Simulation summary

Experiment gives Na7Al(CO3)2(HCO3)2F4 (P-1) a refractive index of 1.358 (barentsite, at 589 nm, least principal value). Na7Al(CO3)2(HCO3)2F4 (P-1) was studied in r2SCAN, where its optical dielectric constant equals 2.16, its ionic dielectric constant equals 3.17, its real part of the refractive index equals 1.47, its birefringence Δn equals 0.142, its optical reflectivity at photon energies below E<sub>g</sub> equals 0.036 and its α<sub>e</sub> equals 21.5 Å³ per formula unit.